DFT results

Al4CN2O [I-42m, tetragonal], under an applied pressure of 12 GPa
functional: r²SCAN
lattice constant a: 4.301 Å
lattice constant c: 8.804 Å
density: 3.344 g/cm³
mean distance to the nearest neighbour: 1.871 Å
shortest distance from O to its first shell of neighbours: 1.913 Å
longest distance from O to its first shell of neighbours: 1.913 Å

Tl2Rh2PuO6 [C2/m]
functional: HSE
calculated least direct gap: 1.71 eV

Ti4Ir5In [P4/mmm, tetragonal]
functional: r²SCAN
plasma frequency: 4.63 eV
rms Fermi velocity: 3.51 ×10⁵ m/s
resistivity times mean free path: 8.93 ×10⁻¹⁶ Ω m²
lowest plasma frequency: 1.12 eV
highest plasma frequency: 5.61 eV
resistivity times mean free path along best axis: 6.15 ×10⁻¹⁶ Ω m²

Ge3Si2O(PO4)6 [P-31c, trigonal], temperature: 300 K
functional: r²SCAN
lattice thermal conductivity: 2.7 W/(m K)
isotopically pure lattice thermal conductivity: 2.7 W/(m K)
lattice thermal conductivity in 100 nm grains: 2.1 W/(m K)
lattice thermal diffusivity: 1.4 mm²/s
isochoric heat capacity: 1.99 MJ/(m³ K)
heat capacity weighted anharmonic linewidth percent of frequency: 2.5

enargite-type copper selenophosphate
functional: r²SCAN with HSE06 band edges
p type limit above valence band: -1.02 eV
n type limit below conduction band: 0.64 eV

trigonal CaSb2O6(10-12) with a cubic YIr2(100) overlayer
functional: r²SCAN+rVV10 with HSE06 band edges
remark: this method failed a lab check: a barrier's change between two metals on one substrate
electron barrier: 0.24 eV
hole barrier: 4.56 eV

MnN2O2 [P-3m1, trigonal]
functional: LDA
largest spin moment on one atom: 2.523 μB

hcp Lu(10-10) on top of cubic RbAu(110)
functional: r²SCAN+rVV10
shortest distance across: 2.72 Å
interface dipole: 1.20 eV

Sr4AlMoO8 [Cmmm, orthorhombic]
functional: r²SCAN+U
net moment: 0.00 μB/atom

Pd3AuSn2Sb6 [R-3, rhombohedral]
functional: r²SCAN
elastic constant (C15): 3.3 GPa

P4/mmm MnPt(110) on F-43m GaAs(110), fit 2
functional: r²SCAN+rVV10 with HSE06 band edges
remark: this method failed a lab check: a barrier's change between two metals on one substrate
electron barrier: 0.552 eV
hole barrier: 0.754 eV

SrZrSeS2 [Pnma, orthorhombic]
functional: r²SCANh
calculated least direct gap: 1.80 eV
calculated band gap with spin-orbit coupling: 1.72 eV
density: 4.32 g/cm³
energy above competing phases: 33 meV/atom

ZnHfN2 [P3m1]
functional: r²SCAN
calculated band gap: 2.64 eV

NbP [I41md], dilute Te solute
functional: r²SCAN
remark: it replaces P
heat of solution at saturation: 1.43 eV
change of volume: 10.5 Å³ per solute atom

strontium lutetium oxide [Pnma, orthorhombic], lanthanum on the strontium site (La(Sr)), at the allowed chemical potentials that minimize its formation energy
functional: r²SCAN with HSE06 band edges
remark: further charges may be stable
formation energy with Fermi level at valence band top (charge +1): -4.04 eV
formation energy with Fermi level at valence band top (charge -1): 6.69 eV

α-cobalt metal [P6_3/mmc, hexagonal], carbon in an interstitial position (C(i))
functional: r²SCAN
binding energy of one added C atom: -1.02 eV
volume that one added C atom takes up: 9.9 Å³
change of the cell's net moment with one C atom added: 0.97 μB

Fe6Pd5Au [Immm, orthorhombic]
functional: r²SCAN
states at Fermi level with spin-orbit coupling: 0.59 per eV per atom

HgZn2Se3 [Cc, monoclinic]
functional: r²SCAN+rVV10
bulk over shear modulus: 2.74
longitudinal sound speed: 3.80 km/s
transverse sound speed: 1.88 km/s
mean sound speed: 2.11 km/s
Debye temperature: 217 K
minimum lattice thermal conductivity: 0.50 W/(m K)

SrNiGe3 [I4mm], neutral Sr vacancy, 25-atom cell, from the pure elements
functional: SG4
remark: doubtful: it includes the strain energy of another functional's geometry
defect formation energy: 3.46 eV

Fe5Co2 [P-1, triclinic]
functional: r²SCAN with spin–orbit coupling
magnetic anisotropy constant: 0.091 MJ/m³
magnetic anisotropy energy: 0.0065 meV per magnetic atom
magnetic anisotropy field: 0.093 T
magnetic hardness parameter: 0.14
bound on the energy product: 176 kJ/m³
spin magnetisation: 2.48 T

filled skutterudite CaFe4Sb12
functional: r²SCAN, corrected for spin-orbit coupling
energy of formation: -0.08 eV/atom

Mg2PtSn2 [C2/m]
functional: r²SCAN
energy of formation: -0.44 eV/atom

ZnBeSi2N4 [I-4, tetragonal]
functional: diffusion Monte Carlo on cohesion (with LDA's fixed nodes, against r²SCAN)
correction by diffusion Monte Carlo to the cohesive energy: -0.02 eV per atom

ZrSi2C3 [Imm2, orthorhombic], +3% strain applied along the [010] axis
functional: r²SCAN
lowest optical phonon at the zone centre (negative if imaginary): 181.2 cm⁻¹